DFT results

compound  symmetry  case  functional  remark  result
CsNaPbCl6  P312  -  r2SCAN+rVV10  -  occupied Cl 3p band center relative to the valence band maximum -0.79 eV
KNaEuNbO5  P4/nmm  (100) surface, ending in 2 O over KNaEuNbO  DFT-r2SCAN  -  site-projected magnetic moment of the outermost Eu atoms 5.95 Bohr magnetons
orthorhombic V3Cr3B4  Amm2  -  DFT-r2SCAN  -  unscreened Drude plasma energy 3.51 eV; lowest bare plasma energy over all polarisations 3.44 eV; solar-weighted absorptance of an optically thick sample 41 %; visible light transmittance of a 10 nm film 18 %; energy width ΔE of the hyperbolic window 0.00 eV; average interband dielectric loss factor ε″ over the 800–2500 nm band 43
MgAlCrO4  Imma  -  r2SCAN+U  -  density ρ 4.00 g/cm³; energy above the convex hull of competing phases 2 meV/atom
monoclinic C10H6Br6HgN2  C2/m  -  r2SCAN+rVV10  -  hole mass parallel to the c-axis 0.49 m_0
rhombohedral In3GaO6  R-3  manganese at the gallium position, 3a site at (0, 0, 0)  r2SCAN with HSE06 band edges  further charges may be stable  number of unpaired electrons per defect of charge +1 3
monoclinic InGaAl2O6  C2/c  T/K = 600  DFT-r2SCAN  -  κ_lat 3.3 W m-1 K-1; isotopically pure lattice thermal conductivity 3.3 W m-1 K-1; lattice contribution to the thermal conductivity with 100 nm grains 2.7 W m-1 K-1; lattice thermal diffusivity (D_lat) 1.0 mm²/s; isochoric heat capacity per unit volume 3.22 MJ/(m³ K); anharmonic phonon line width in % of frequency (heat-capacity-weighted average) 5.0
V5O4S  P63/mmc  -  DFT-r2SCAN  -  atomic volume 11 A^3/atom
AgSb6Te10  R-3m  -  r2SCAN+rVV10  -  mean Bader atomic volume of silver 20.1 Å3; mean Bader atomic volume of antimony 25.4 Å3; mean Bader atomic volume of tellurium 36.5 Å3
monoclinic NbVO4  P2/c  T/K = 300  r2SCAN+U  -  median mean free path of heat carriers 32 nm; median heat-carrier speed 3.6 km s⁻¹; τ_median of heat-conducting phonons 7.6 ps
triclinic ZnInAlTe2Se2  P1  -  r2SCAN and r2SCAN+rVV10  -  optical permittivity ε_opt 7.31; phonon contribution to the static permittivity 2.90; refr. index 2.70; birefringence magnitude 0.070; optical reflectivity at photon energies below E_g 0.212; electronic part of the polarisability (α_el) 32.3 Å³ per formula unit
rhombohedral Al4PAs3  R3m  (0001)-plane biaxial strain: +2%, cell clamped out of plane  DFT-HSE06  -  calculated smallest valence-to-conduction band gap at the same k-point 2.567 eV
Ni12Zn3Ga  P4/mmm  -  DFT-r2SCAN  -  calculated band gap 0.0 eV
Mg3NbRh4  Pmmm  (112) surface  DFT-r2SCAN  -  surface energy σ 1.8 J m-2
tetragonal FePt2Ga  I4/mmm  +2% [001] uniaxial strain, lateral dimensions fixed  WC  -  total magnetic moment per atom 0.8 μ_B/atom
triclinic AlVO4  P-1  oxygen vacancy, Wyckoff 2i, x = 0.16, y = 0.37, z = 0.67, growth conditions giving the defect its lowest formation energy  r2SCAN with HSE06 band edges  further charges may be stable  formation energy at the VBM for charge state +2 -1.69 eV; formation energy at the VBM for charge state +1 0.41 eV; formation energy at the VBM for charge state 0 3.96 eV
tetragonal Sr2ScIr4Ge3  P-4m2  193Ir Mössbauer spectroscopy  DFT-r2SCAN  -  average Mössbauer isomer shift (IS) referenced to iridium metal 0.39 mm/s
β-Al0.75In0.5Ga0.75O3/β-AlIn0.5Ga0.5O3 heterojunction on β-Ga2O3(−201)  -  -  a dielectric-dependent hybrid + SOC  -  conduction-band offset (β-AlIn0.5Ga0.5O3 minus β-Al0.75In0.5Ga0.75O3) 0.092 eV; calculated bandgap of β-Al0.75In0.5Ga0.75O3 4.969 eV; calculated bandgap of β-AlIn0.5Ga0.5O3 5.128 eV
orthorhombic BaAg2SiTe4  I222  -  r2SCAN+rVV10  -  shear modulus μ 13 GPa; Young's modulus 34 GPa
4H-AlN  -  positive charge carriers (holes)  HSE06 + SOC  -  Seebeck coefficient S at T = 900 K and doping concentration 1e+18 cm⁻³ 808 uV/K; Seebeck coefficient S at T = 900 K and doping concentration 1e+19 cm⁻³ 610 uV/K; Seebeck coefficient S at T = 900 K and doping concentration 1e+20 cm⁻³ 414 uV/K; Seebeck coefficient S at T = 900 K and doping concentration 1e+21 cm⁻³ 232 uV/K
hexagonal perovskite Ba3NiIr2O9  -  -  DFT-r2SCAN  -  enthalpy of formation -1.9 eV atom⁻¹
monoclinic Y4Fe2In5  P2/m  -  DFT-r2SCAN  -  total magnetic moment per atom 0.0 μ_B/atom
BiInTe3  P21/m  -  r2SCAN and r2SCAN+rVV10  -  optical permittivity ε_opt 11.4; phonon contribution to the static permittivity 16.3; refr. index 3.38; birefringence magnitude 0.817; optical reflectivity at photon energies below E_g 0.295; electronic part of the polarisability (α_el) 36.2 Å³ per formula unit
Gd2S3  Pnma  at 600 K  DFT-r2SCAN  -  lattice thermal conductivity along the a axis 1.1 W m-1 K-1; κ_lat (b axis) 1.9 W m-1 K-1; lattice thermal conductivity along [001] 0.97 W m-1 K-1
rhombohedral Ta2Ti2C3  R3m  -  DFT-HSE06  -  enthalpy of formation -0.8 eV atom⁻¹
Ba3In2P4  Pnnm  -  r2SCAN+rVV10  -  valence-band separation E_v1 − E_v2 0.06 eV
monoclinic CsTlCO3  C2/m  -  DFT-HSE06  -  calculated lowest direct bandgap 4.18 eV; calculated E_g^SOC 4.06 eV; calculated spin-orbit-corrected direct band-gap energy 4.09 eV
orthorhombic LiSrSb  Pnma  (001) slab, terminated by Sr over Sb, from the bulk band edges  r2SCAN+rVV10  -  valence band maximum below the vacuum level 2.3 eV
terbium iron garnet (Tb3Fe5O12)  -  -  r2SCAN+U shifted to the HSE06 gap  4f levels left out  refractive index extrapolated to infinite wavelength 2.10; optical permittivity ε_opt 4.41; n at 589 nm 2.17; Abbe number (ν_d) 20; E_onset (direct absorption, α = 1/μm) 3.86 eV; calculated absorption threshold measured from the band-gap energy 0.67 eV
monoclinic ZrICl  C2/m  -  PET-OMAD-S+D3(BJ) (machine-learned potential)  -  atomic volume 24 A^3/atom
MoPt2-type CrNi2  -  -  DFT-r2SCAN  metallic, and in good metals electrons carry most of the heat  bulk-to-shear modulus ratio 1.75; compressional wave velocity 6.16 km s⁻¹; transverse speed of sound 3.51 km s⁻¹; mean sound speed 3.90 km s⁻¹; characteristic Debye temperature Θ 520 K; minimum phonon thermal conductivity 1.5 W m-1 K-1
tetragonal Au2Pb2BiSb  P-4m2  -  DFT-HSE06  -  atomic volume 28 A^3/atom